Calculated properties

We ran r2SCAN+rVV10 on C10H10BrNS (P-1) and found that its rate of change of the band gap with pressure is 102 meV/GPa, its calculated change in band gap per unit volumetric strain is -1.20 eV, its calculated derivative of the smallest direct gap with respect to ln V is -1.25 eV and its bulk modulus −V(∂P/∂V) is 11.8 GPa.

We ran r2SCAN+rVV10 on CaH₂S₂ (P-3m1) (keeping the SrH₂S₂ lattice) and found that its second-order elastic constant C33 is 10.71 GPa, its second-order elastic constant C44 is 6.21 GPa and its Voigt-Reuss-Hill Poisson ratio ν_VRH is 0.176.

When MnFeS2 (P-4m2) (at 600 K) is calculated with r2SCAN+rVV10, the lattice component of thermal conductivity (κ_l) is 4.4 W/(m K), the isotopically pure lattice thermal conductivity is 4.4 W/(m K), the lattice thermal conductivity at a crystallite size of 100 nm is 3.3 W/(m K), the phononic thermal diffusivity is 2.1 mm²/s, the volumetric heat capacity at constant volume is 2.13 MJ/(m³ K) and the heat-capacity-weighted mean anharmonic linewidth relative to frequency (%) is 3.9.

We ran r2SCAN+rVV10 with HSE06 band edges on In substituting for Sn (In_Sn) in Sn₂PaK₃S₆ (C2/m) and found that its unpaired-electron count n_unp at a net charge of +1 is 0.00, its unpaired-electron count n_unp at a net charge of 0 is 1 and its unpaired-electron count n_unp at a net charge of -1 is 0.00.

When Ca3NiSi3 (C2/m) is calculated with DFT (r2SCAN), the absorptive part of the interband relative permittivity at 0.5 eV is 21, the absorptive part of the interband relative permittivity at 0.75 eV is 15, the absorptive part of the interband relative permittivity at 1 eV is 13, the absorptive part of the interband relative permittivity at 1.25 eV is 15, the absorptive part of the interband relative permittivity at 1.5 eV is 9.9 and the absorptive part of the interband relative permittivity at 2 eV is 14.

We ran DFT (r2SCAN) on Y3CuGeSe7 (P63) (at 300 K) and found that its median mean free path of heat carriers is 26 nm, its median speed of heat-carrying phonons is 2.2 km s⁻¹ and its median relaxation time of heat-carrying phonons is 10 ps.

We ran DFT (r2SCAN) on Rh₂MgSc (P4/mmm) and found that its (ρλ)_max (worst transport axis) is 12.0 ×10⁻¹⁶ Ω m².

When C substituting for N (C_N) (site 2 of 3) in In₆N₃PAs₂ (Cm) (1 of 9 replaced) is calculated with DFT (PBEsol) (remark: doubtful), the substitution energy E_sub is 1.74 eV.

When Fr₄PoS (P4/mmm) is calculated with r2SCAN+rVV10, the number of electrons in occupied 6p states per Po atom is 5.3, the barycentre of the filled part of the Po 6p band referenced to the valence band edge E_v is -0.35 eV, the number of electrons in occupied 3p states per S atom is 5.4 and the barycentre of the filled part of the S 3p band referenced to the valence band edge E_v is -0.40 eV.

We ran DFT (r2SCAN) on SrCeN2 (R-3m) and found that its m_h* (ab plane) is 1.0 m_e and its c-axis hole mass m_h,c is 1.4 m_e.

Experimentally, SnTe (Fm-3m) has a = 6.313 Å (fcc, 298 K) and a density of 6.445 g/cm³ (single crystal, 300 K). When beta-SnTe is calculated with DFT (PBEsol), the unit cell dimension a is 6.290 angstrom, the theoretical density is 6.573 g/cm³, the avg. NN distance r_NN is 3.145 angstrom and the shortest interatomic distance involving Sn is 3.145 angstrom.

When Zn3HgSe2Te2 (Amm2) is calculated with DFT (r2SCAN), the formation energy is -0.54 eV per atom.

We ran DFT (r2SCAN) on Mg8Pt2Sn (C2/m) and found that its g(E_F) is 0.32 per eV per atom.

We ran DFT (r2SCAN) on InAuSr₄ (C2/c) and found that its bare plasma frequency ω_pl is 2.16 eV, its √⟨v_F²⟩ is 2.95 ×10⁵ m/s, its ρλ is 33.7 ×10⁻¹⁶ Ω m², its ω_p,min is 1.96 eV, its maximum Drude plasma frequency is 2.29 eV and its figure of merit ρλ along the optimal transport axis is 30.6 ×10⁻¹⁶ Ω m².

We ran DFT (r2SCAN) on Sc2ZrPt2 (P4/mbm) and found that its formation energy is -1.01 eV per atom.

When N substituting for O complexed with P substituting for Si (N_O–P_Si) in zircon-type ZrSiO₄ is calculated with hybrid DFT (HSE06) (remark: the host may rearrange around N_O–P_Si(+3)), the (+3/+2) thermodynamic transition level above the valence band edge is 0.58 eV and the (+3/+2) thermodynamic transition level below the conduction band edge is 5.87 eV.